DFT results

Within r2SCAN, Zn$_9$Co$_2$Ca in I4$_1$/amd is found to have an energy above hull of 53 meV/atom, a cohesive energy of 2.19 eV/atom, a states at Fermi level of 0.42 per eV per atom, an unenhanced Sommerfeld coefficient of 11.8 mJ/(mol K²) and a density of 6.92 g/cm³.
InCu$_2$RuSc$_4$ in R-3m was studied in r2SCAN, where its energy above hull equals 30 meV/atom, its cohesive energy equals 4.51 eV/atom, its states at Fermi level equals 0.57 per eV per atom, its unenhanced Sommerfeld coefficient equals 10.72 mJ/(mol K²) and its density equals 5.97 g/cm³.
Sc2P in Pnma was studied in r2SCAN, where its energy above hull equals 56 meV/atom, its cohesive energy equals 4.95 eV/atom, its states at Fermi level equals 0.67 per eV per atom, its unenhanced Sommerfeld coefficient equals 4.74 mJ/(mol K²) and its density equals 3.59 g/cm³.
Within r²SCAN+rVV10, ReRbCl$_6$ in R-3 is found to have an energy above hull of 9 meV/atom, a cohesive energy of 3.37 eV/atom, a states at Fermi level of 0.42 per eV per atom, an unenhanced Sommerfeld coefficient of 7.92 mJ/(mol K²), a density of 3.93 g/cm³ and a formation energy with spin-orbit coupling of -1.284 eV/atom.
AuRh$_2$Si$_4$ in R-3m was studied in r2SCAN, where its energy above hull equals 112 meV/atom, its cohesive energy equals 5.10 eV/atom, its states at Fermi level equals 0.32 per eV per atom, its unenhanced Sommerfeld coefficient equals 5.25 mJ/(mol K²), its density equals 7.80 g/cm³ and its formation energy with spin-orbit coupling equals -0.390 eV/atom.
Within r2SCAN, Cu$_2$Pt$_3$Pd$_2$ in C2/m is found to have an energy above hull of 20 meV/atom, a cohesive energy of 4.82 eV/atom, a states at Fermi level of 1.07 per eV per atom, an unenhanced Sommerfeld coefficient of 17.71 mJ/(mol K²), a density of 15.47 g/cm³ and a formation energy with spin-orbit coupling of -0.105 eV/atom.
Within r2SCAN, AgCuCr4Se8 in F-43m is found to have an energy above hull of 8 meV/atom, a cohesive energy of 3.60 eV/atom, a states at Fermi level of 0.37 per eV per atom, an unenhanced Sommerfeld coefficient of 12.2 mJ/(mol K²) and a density of 5.76 g/cm³.
InTa$_4$SiC$_2$ in P-6m2 was studied in r2SCAN, where its energy above hull equals 98 meV/atom, its cohesive energy equals 7.28 eV/atom, its states at Fermi level equals 0.34 per eV per atom, its unenhanced Sommerfeld coefficient equals 6.40 mJ/(mol K²), its density equals 12.65 g/cm³ and its formation energy with spin-orbit coupling equals -0.515 eV/atom.
Within r2SCAN, Ta3CoAl2C in Fd-3m is found to have an energy above hull of 0.0 meV/atom, a cohesive energy of 6.81 eV/atom, a states at Fermi level of 0.38 per eV per atom, an unenhanced Sommerfeld coefficient of 6.23 mJ/(mol K²), a density of 11.56 g/cm³ and a formation energy with spin-orbit coupling of -0.612 eV/atom.
AlRh$_7$ in Fm-3m was studied in r2SCAN, where its energy above hull equals 8 meV/atom, its cohesive energy equals 5.49 eV/atom, its states at Fermi level equals 0.88 per eV per atom, its unenhanced Sommerfeld coefficient equals 16.64 mJ/(mol K²) and its density equals 11.35 g/cm³.
Within r²SCAN+rVV10, MgSb$_2$ in Immm is found to have an energy above hull of 140 meV/atom, a cohesive energy of 2.60 eV/atom, a states at Fermi level of 0.37 per eV per atom, an unenhanced Sommerfeld coefficient of 2.61 mJ/(mol K²), a density of 5.73 g/cm³ and a formation energy with spin-orbit coupling of -0.134 eV/atom.
Y6BiSe3S2 in C2/m was studied in r2SCAN, where its energy above hull equals 55 meV/atom, its cohesive energy equals 5.28 eV/atom, its states at Fermi level equals 0.44 per eV per atom, its unenhanced Sommerfeld coefficient equals 12.4 mJ/(mol K²), its density equals 5.94 g/cm³ and its formation energy with spin-orbit coupling equals -1.900 eV/atom.
Within r2SCAN, Ga$_4$Pd$_3$Sr$_2$Ge in P-4m2 is found to have an energy above hull of 53 meV/atom, a cohesive energy of 3.78 eV/atom, a states at Fermi level of 0.48 per eV per atom, an unenhanced Sommerfeld coefficient of 11.4 mJ/(mol K²) and a density of 6.97 g/cm³.
YRh5Si2 in Immm was studied in r2SCAN, where its energy above hull equals 63 meV/atom, its cohesive energy equals 5.91 eV/atom, its states at Fermi level equals 0.56 per eV per atom, its unenhanced Sommerfeld coefficient equals 10.64 mJ/(mol K²) and its density equals 8.82 g/cm³.
SnAgY in P4/nmm was studied in r2SCAN, where its energy above hull equals 39 meV/atom, its cohesive energy equals 4.04 eV/atom, its states at Fermi level equals 0.22 per eV per atom, its unenhanced Sommerfeld coefficient equals 1.56 mJ/(mol K²), its density equals 7.24 g/cm³ and its formation energy with spin-orbit coupling equals -0.629 eV/atom.
Within r2SCAN, Ni10GeB3 in Fm-3m is found to have an energy above hull of 21 meV/atom, a cohesive energy of 5.17 eV/atom, a states at Fermi level of 0.32 per eV per atom, an unenhanced Sommerfeld coefficient of 10.6 mJ/(mol K²) and a density of 8.34 g/cm³.